Computed values

compound, space group, method, ρλ product along the least favorable axis [×10⁻¹⁶ Ω m²]
Al2ZnCo5B2, P4/mbm, r²SCAN, 45.3
Ga4PdRh2Ca, R-3m, r²SCAN, 42.3
Cu2GeS3, P31m, r²SCAN, 89.9
AuRhNb2, P4/mmm, r²SCAN, 11.4
IrAg3Cl7, Cm, r²SCAN+rVV10, 733
ZnCuPt2Sc2, Ibam, r²SCAN, 18.2
Ru4Ni2La3, P-1, r²SCAN, 50.8
YPd9Au2, P4/mmm, r²SCAN, 13.0